{"formula": "orthorhombic CeNBr3", "sg": "F222, orthorhombic", "xc": "r²SCAN", "volume of the unit cell [Å³]": 3802, "number of atoms in the cell": 80}
{"formula": "cubic GeRuSi", "sg": "F-43m, cubic", "xc": "SevenNet-l3i5 (machine-learned potential)", "volume of the unit cell [Å³]": 194.8, "number of formula units Z": 4}
{"formula": "monoclinic Zn2SSe", "sg": "Cm, monoclinic", "xc": "Stillinger-Weber (force field)", "volume of the unit cell (16 atoms) [Å³]": 343.2, "volume per atom [Å³]": 21.45}
{"formula": "tetragonal Sr2IrO4 (distrontium iridium tetroxide)", "sg": "I4/mmm, tetragonal", "xc": "GGA-PBE", "volume of the unit cell [Å³]": 199.5, "number of formula units Z": 2}
{"formula": "trigonal RuNi2Si6", "sg": "P-3m1, trigonal", "xc": "MACE-MPA-0 (machine-learned potential)", "volume of the unit cell [Å³]": 126.2, "number of formula units Z": 1}
{"formula": "hexagonal Ru2Ir7C", "sg": "P-6m2, hexagonal", "xc": "r²SCAN", "volume of the unit cell (10 atoms) [Å³]": 132.4}
{"formula": "trigonal LiCu2", "sg": "P-3m1, trigonal", "xc": "PET-OMat-S (machine-learned potential)", "volume of the unit cell (3 atoms) [Å³]": 36.55, "volume per atom [Å³]": 12.18}
{"formula": "orthorhombic CaNi3PdGa6", "sg": "Amm2, orthorhombic", "xc": "r²SCAN", "volume of the unit cell (22 atoms) [Å³]": 334.5, "volume per atom [Å³]": 15.20}